Calculated properties

ZrS$_{2}$(0001) on a ZnO(0001)A substrate / r2SCAN+rVV10 with HSE06 band edges / valence offset (film less substrate): 1.10 eV / conduction offset (film less substrate): 0.247 eV
P2/c ZnWO4(010) on Pm-3m Ca3SnO(100) / r2SCAN+rVV10 with HSE06 band edges / valence offset (film less substrate): -4.62 eV / conduction offset (film less substrate): -0.515 eV
LiC(101) on a Si(110) substrate / r2SCAN+rVV10 with HSE06 band edges / valence offset (film less substrate): -2.32 eV / conduction offset (film less substrate): 1.20 eV
In$_{2}$O$_{3}$(110) on a ferroelectric orthorhombic ZrO$_{2}$(110) substrate / r2SCAN+rVV10 with HSE06 band edges / valence offset (film less substrate): -0.34 eV / conduction offset (film less substrate): -3.23 eV